Simulation summary

At the r²SCAN+rVV10 with HSE06 band edges level, a Mn dopant on a Ga site in rhombohedral HgGa4As4Se (R3m, No. 160) (Wyckoff 3a (0, 0, 0.8), at the chemical potential limit that most favors the defect) shows a formation energy in the 0 charge state with the Fermi level at the valence band maximum of 1.36 eV and a formation energy in the -1 charge state with the Fermi level at the valence band maximum of 1.47 eV.
According to r²SCAN with HSE06 band edges, antisite Si on the Cu sublattice in monoclinic CuSi2P3 (Cc, No. 9) (at the chemical potential limit most favorable to the defect) (remark: further charges may be stable) has a formation energy in the +3 charge state with the Fermi level at the valence band maximum of 0.53 eV and a formation energy in the +1 charge state with the Fermi level at the valence band maximum of 1.44 eV.
According to r²SCAN+rVV10 with HSE06 band edges, a Ni dopant on a W site in orthorhombic ordered W0.5Mo0.5Se2 (Cmm2, No. 35) (at the chemical potential limit most favorable to the defect) (remark: further charges may be stable) has a formation energy in the -4 charge state with the Fermi level at the valence band maximum of 7.52 eV.
At the r²SCAN with HSE06 band edges level, antisite Si on the B sublattice in okayamalite (Ca2SiB2O7) (at the chemical potential limit most favorable to the defect) shows a formation energy in the +1 charge state with the Fermi level at the valence band maximum of -3.30 eV, a formation energy in the 0 charge state with the Fermi level at the valence band maximum of 3.02 eV, a formation energy in the -1 charge state with the Fermi level at the valence band maximum of 7.71 eV, a formation energy in the -2 charge state with the Fermi level at the valence band maximum of 14.74 eV and a formation energy in the -3 charge state with the Fermi level at the valence band maximum of 20.69 eV.
At the r²SCAN+rVV10 with HSE06 band edges level, a missing Tl atom in orthorhombic TlLaGeSe4 (Pbca, No. 61) (at the chemical potential limit most favorable to the defect) (remark: further charges may be stable) shows a formation energy in the 0 charge state with the Fermi level at the valence band maximum of 0.86 eV and a formation energy in the -1 charge state with the Fermi level at the valence band maximum of 0.96 eV.
At the r²SCAN+rVV10 with HSE06 band edges level, a missing P atom in orthorhombic BaCaZnP2 (Cmc21, No. 36) (Wyckoff 4a (0, 0.45, 0.51), at the chemical potential limit that most favors the defect) (remark: further charges may be stable) shows a formation energy in the +2 charge state with the Fermi level at the valence band maximum of -0.01 eV, a formation energy in the +1 charge state with the Fermi level at the valence band maximum of 0.45 eV and a formation energy in the 0 charge state with the Fermi level at the valence band maximum of 1.63 eV.
According to r²SCAN with HSE06 band edges, interstitial H in Li4InAsO6 (C2) (in the growth that favours it most) has a formation energy in the +1 charge state with the Fermi level at the valence band maximum of -1.73 eV, a formation energy in the 0 charge state with the Fermi level at the valence band maximum of 2.28 eV and a formation energy in the -1 charge state with the Fermi level at the valence band maximum of 5.63 eV.
According to r²SCAN with HSE06 band edges, an Y dopant on a Sr site in monoclinic SrSeO3 (P21/m, No. 11) (at the chemical potential limit most favorable to the defect) has a formation energy in the +1 charge state with the Fermi level at the valence band maximum of -1.74 eV, a formation energy in the 0 charge state with the Fermi level at the valence band maximum of 1.74 eV and a formation energy in the -1 charge state with the Fermi level at the valence band maximum of 5.47 eV.